TlNpVO<sub>6</sub> (No. 5) / r2SCAN / Np spin moment magnitude (with SOC): 0.74 μ_B / total spin moment (SOC included): 0.93 μB per formula unit
IrO<sub>2</sub>(100) on BaF<sub>2</sub>(110) / r²SCAN+rVV10 (remark: this method failed a lab check: work of separation) / ideal work of separation (W<sub>sep</sub>): 0.960 J/m2